L12 TaCo3 [Pm-3m]
functional: LDA
density of states within about 0.2 eV of the Fermi level: 1.014 states/eV per atom
mean Fermi velocity: 2.557 10⁵ m/s